First-principles data

formula; symmetry; functional; volume of the conventional unit cell (36 atoms) [Å³]
monoclinic SrMn5Br12; C2/m; r2SCAN+U+rVV10; 1020